Q: What does r²SCAN give for KAuS5(010) surface (Ibam) (terminated by S over 2 S and AuS2)?
A: The displacement of surface sulfur atoms away from the middle of the slab is -0.04 angstrom.

Q: What does r²SCAN0 give for Rb3TaO3(O2) (P21/c)?
A: The calculated lowest direct bandgap is 6.13 eV, the density is 4.42 g/cm^3 and the energy above the lowest-energy combination of other phases is 74 meV/atom.

Task: estimate the DD-r²SCANH result for Sc3In2Al3N8 (P2/m).
Answer: calculated largest energy gap near the Fermi level 2.891 eV and calculated energy gap between occupied and unoccupied states 2.891 eV

Q: What does r²SCAN give for SrCa(O2)2 (C2/m)?
A: The compression modulus is 76 GPa.

Q: What does HISS give for V2Pt (Fmmm)?
A: The N(E) within ~0.2 eV of EF is 0.709 states/eV per atom and the average Fermi velocity is 4.793 10⁵ m/s.

Q: What does r²SCAN give for YPd4Ga6 (P-6m2)?
A: The L* value is 85, the colour parameter a* is -1, the b* coordinate in CIELAB colour space is 9 and the CIELAB chroma C* is 9.

Task: estimate the HSE06 result for Ba2PdPtO6 (P-3m1).
Answer: calculated lowest direct bandgap 3.07 eV, calculated SOC-corrected band gap 2.76 eV and calculated smallest same-k valence-to-conduction gap with SOC 3.00 eV

Q: What does r²SCAN give for ScZrV2Sb2 (I4mm)?
A: The reflectance at 450 nm is 44 %, the reflectance at 550 nm is 46 %, the reflectance at 633 nm is 50 % and the reflectance at 650 nm is 51 %.